Computed values

compound, symmetry, case, method, result
Ca2Zr3O8, C2/m, -, DFT-r2SCAN, "C_V,m at 50 K 31 J/(mol K); C_V,m at 100 K 98 J/(mol K); C_V,m at 200 K 200 J/(mol K); C_V,m at 298 K 254 J/(mol K); C_V,m at 600 K 303 J/(mol K); C_V,m at 1000 K 316 J/(mol K)"
Y2Au2Sn, P42/mnm, -, DFT-r2SCAN, ΔE_hull 40 meV atom⁻¹; cohesive energy (E_coh) 4.59 eV per atom; electronic DOS g(E_F) 0.33 per eV per atom; Sommerfeld constant without mass enhancement 3.95 mJ/(mol K²); mass per unit volume 9.82 g/cm3; spin-orbit-corrected formation energy per atom -0.945 eV per atom
Fe4IrAl5, P4/mmm, "+1.6% biaxial strain in the (001) plane, other dimensions held", PBEsol+DMFT, linear specific heat coefficient γ 50.26 mJ/(mol K²)
BaCu3Rh4O12, Im-3, -, DFT-r2SCAN, ΔE_hull 40 meV atom⁻¹; cohesive energy (E_coh) 4.57 eV per atom; electronic DOS g(E_F) 0.49 per eV per atom; Sommerfeld constant without mass enhancement 23.0 mJ/(mol K²); mass per unit volume 7.45 g/cm3
Na3SbO3, I-43m, -, DFT-r2SCAN, vibrational entropy at 50 K 11.9 J/(mol K); vibrational entropy at 100 K 46.2 J/(mol K); vibrational entropy at 200 K 117.6 J/(mol K); vibrational entropy at 298 K 172.9 J/(mol K); vibrational entropy at 600 K 283.5 J/(mol K); vibrational entropy at 1000 K 370.3 J/(mol K)
CaAl2O(BO3)2, R-3c, -, DFT-r2SCAN, "C_V,m at 50 K 24 J/(mol K); C_V,m at 100 K 71 J/(mol K); C_V,m at 200 K 138 J/(mol K); C_V,m at 298 K 182 J/(mol K); C_V,m at 600 K 250 J/(mol K); C_V,m at 1000 K 278 J/(mol K)"
Mo9Se11, P63/m, -, DFT-r2SCAN, "C_V,m at 50 K 140 J/(mol K); C_V,m at 100 K 310 J/(mol K); C_V,m at 200 K 434 J/(mol K); C_V,m at 298 K 468 J/(mol K); C_V,m at 600 K 490 J/(mol K); C_V,m at 1000 K 496 J/(mol K)"
Sc2Rh3Zn2, C2/m, -, DFT-r2SCAN, ΔE_hull 91 meV atom⁻¹; cohesive energy (E_coh) 4.65 eV per atom; electronic DOS g(E_F) 0.41 per eV per atom; Sommerfeld constant without mass enhancement 6.79 mJ/(mol K²); mass per unit volume 8.04 g/cm3